Calculated properties

Crystal  Symmetry  Method  Log moment slope with log volume  Hydrostatic bulk modulus [GPa]
Sc₃Zr₂  C2/m  r2SCAN meta-GGA  0.45  67.2